First-principles data

[PET-OMAD-S (machine-learned potential)] MoZrN2 (P-6m2): cell volume (4 atoms) = 42.71 Å³, volume per atom = 10.68 Å³
[r²SCAN] SnCaB12 (Fm-3m): cell volume = 578.5 Å³, number of atoms in the cell = 56
[rev-vdW-DF2] Sn3BaO4 (Cm): volume of the conventional unit cell (16 atoms) = 295.6 Å³, volume per atom = 18.48 Å³
[HSEsol] sulvanite-type copper niobium sulfide: conventional cell volume (8 atoms) = 164.2 Å³
[optB88-vdW] Al2SbP (P-4m2): cell volume = 102.4 Å³, number of formula units Z = 1
[r²SCAN] CuZrGe2 (P4/nmm): unit cell volume (8 atoms) = 131.9 Å³
[GFN1-xTB (tight binding)] In4As3Sb (Pmm2): unit-cell volume = 237.1 Å³, number of formula units Z = 1
[PW91] Lu (P63/mmc): conventional cell volume (2 atoms) = 57.65 Å³
[r²SCAN] AcLaP2 (R-3m): volume of the unit cell (hexagonal axes) = 355.9 Å³, number of atoms in the cell = 12, volume per atom = 29.66 Å³
[PET-MAD-S 1.6 (machine-learned potential)] 4H-SiC (P63mc): unit cell volume = 82.86 Å³, number of formula units Z = 4, volume per atom = 10.36 Å³
[r²SCAN] Cd4LiAs3 (Imm2): unit cell volume = 390.9 Å³, number of atoms in the cell = 16
[r²SCAN+U] Ni4ZnMgO8 (C2/m): cell volume = 282.2 Å³, number of atoms in the cell = 28
[r²SCAN+U+rVV10] FeAg2Br4 (Pmn21): unit cell volume = 402.1 Å³, number of formula units Z = 2
[EAM (force field)] Cu7Co2 (P-31m): unit cell volume (Z = 1) = 105.0 Å³
[PET-MAD-S 1.6 (machine-learned potential)] NaCl-type gallium(II) telluride: conventional cell volume (Z = 4) = 201.4 Å³, volume per atom = 25.18 Å³
[PBEsol] ordered ZrSe0.5S0.5 (Imma): volume of the conventional unit cell (16 atoms) = 296.4 Å³
[LDA] Li (Im-3m): cell volume (2 atoms) = 37.02 Å³, volume per atom = 18.51 Å³
[r²SCAN] ordered Hf0.5Ti0.5O2 (Cm): volume of the conventional unit cell (24 atoms) = 318.8 Å³
[PET-MAD-S 1.6 (machine-learned potential)] niobium(V) oxide (Cmmm): unit cell volume (14 atoms) = 193.2 Å³
[MACE-MPA-0 (machine-learned potential)] A15 trivanadium silicide (Pm-3n): volume of the unit cell = 101.5 Å³, number of formula units Z = 2
[PET-MAD-S 1.6+D3(BJ) (machine-learned potential)] ferroelectric LiTaO3 (R3c): unit cell volume (hexagonal axes, Z = 6) = 310.1 Å³, volume per atom = 10.34 Å³
[PET-MAD-S 1.6 (machine-learned potential)] V2Ta3 (Fmmm): cell volume V = 327.3 Å³, number of formula units Z = 4, volume per atom = 16.37 Å³
[PBE+U] MnTe2O6 (P21/c): cell volume = 278.1 Å³, number of formula units Z = 2, volume per atom = 15.45 Å³
[vdW-DF3-opt2] indium(III) bromide (C2/m): unit-cell volume (16 atoms) = 493.9 Å³, volume per atom = 30.87 Å³
[r²SCAN] IrPb3O7 (Cmcm): unit cell volume (44 atoms) = 595.3 Å³
[SevenNet-0 (machine-learned potential)] Zn2Sb2O7 (C2/m): cell volume V = 331.3 Å³, number of atoms in the cell = 22, volume per atom = 15.06 Å³
[MACE-MPA-0 (machine-learned potential)] Mn2SSe (I41/amd) (remark: not the ground state): unit-cell volume = 298.5 Å³, number of formula units Z = 4
[r²SCAN+rVV10] Al2ZnTe2Se2 (C2): unit cell volume = 380.4 Å³, number of atoms in the cell = 14
[r²SCAN] InAu2O4 (I41/a): volume of the unit cell = 345.9 Å³, number of formula units Z = 4
[r²SCAN] PtIrY2C (P4/mmm): unit-cell volume = 93.85 Å³, number of atoms in the cell = 5
[EAM (force field)] W5Ti3 (Cmmm): unit cell volume = 263.3 Å³, number of formula units Z = 2
[r²SCAN] ZnAlMn2 (P4/mmm): unit cell volume (Z = 1) = 54.41 Å³